Calculated properties

At the r2SCAN+rVV10 level, Au1 I4 Rb5 (space group I4/mmm) shows a distance to the next valence band of 0.59 eV.
According to r2SCAN, Sc2 Si4 V3 (space group P41212) has a spin polarisation at Fermi level of -4 %.
At the PBE0-1/3 level, Br6 Pt1 Sr1 (space group R-3) shows a calculated smallest direct gap of 3.890 eV.
According to r2SCAN, Cu1 Ni3 O6 (space group Cmmm) has a largest atomic moment of 0.67 μB, a magnetisation of 0.12 T and a size of the spin polarisation at Fermi level of 67 %.
According to r2SCAN+rVV10, orthorhombic BiF3(010) with a hexagonal Nb2AlC(0001) overlayer (remark: this method failed a lab check: work of separation) has a work of separation of 2.56 J/m².
According to r2SCAN, Gd2Fe17C3 (space group R-3m) has a magnetisation of 1.17 T and a spin polarisation at Fermi level of 28 %.
At the r2SCAN level, Ge2 O6 Sn1 (space group C2/c) shows an elastic constant (C11) of 138 GPa, an elastic constant (C12) of 57.0 GPa, an elastic constant (C13) of 19.4 GPa, an elastic constant (C22) of 147 GPa, an elastic constant (C23) of 55.4 GPa and an elastic constant (C33) of 158 GPa.
At the r2SCAN+rVV10 level, Cs1 Se2 Yb1 (space group P63/mmc) shows a mean Bader basin volume (Cs) of 36.6 Å³, a mean Bader basin volume (Yb) of 15.6 Å³ and a mean Bader basin volume (Se) of 36.7 Å³.
At the PBEsol level, Fe1 N1 Ti3 (space group Pm-3m) shows a largest atomic moment of 2.22 μB, a magnetisation of 0.33 T, a size of the spin polarisation at Fermi level of 18 % and a lead of parallel spins over the best other order of 31 meV per magnetic atom.
At the r2SCAN+rVV10 with HSE06 band edges level, cubic BAs(110) with a tetragonal AlInP2(112) [zincblende (110)] overlayer shows a valence offset (film less substrate) of -0.59 eV and a conduction offset (film less substrate) of -0.15 eV.
According to r2SCAN, Rb6AlSb3 (space group P21/m) has a bulk modulus of 14 GPa.
According to r2SCAN shifted to the HSE06 gap, Co1 Ga1 S7 Tb3 (space group P63) has an electronic permittivity of 6.43, a direct absorption at 589 nm of 0.43 per μm and an efficiency of an ideal solar cell 0.5 μm thick by direct absorption of 19.3 %.
At the r2SCAN+U+rVV10 level, Cl8 Fe2 Mn1 (space group C2/m) shows a formation energy of -1.16 eV per atom.
At the r2SCAN+U level, Fe2 Ge1 Li4 Mn9 O16 (space group P-4m2) shows a formation energy of -1.97 eV per atom.
According to r2SCAN+rVV10, Se4 Y2 Zn1 (space group Fd-3m) has a rms displacement along one axis at 298 K (Y) of 0.099 Å, a rms displacement along one axis at 298 K (Zn) of 0.110 Å and a rms displacement along one axis at 298 K (Se) of 0.099 Å.
According to r2SCAN, Si1 Ti3 (space group P42/n) (at 300 K) (remark: metallic, and in good metals electrons carry most of the heat; the lattice part leaves out scattering by electrons, so may be too high) has a lattice thermal conductivity (a) of 7.7 W/(m K), a lattice thermal conductivity (b) of 7.7 W/(m K) and a lattice thermal conductivity (c) of 10 W/(m K).